| Crystal | Symmetry | Functional | Unit cell volume [Å³] | Number of formula units Z |
|---|---|---|---|---|
| titanium(II) bromide | P-3m1 | r2SCAN+U+rVV10 | 81.60 | 1 |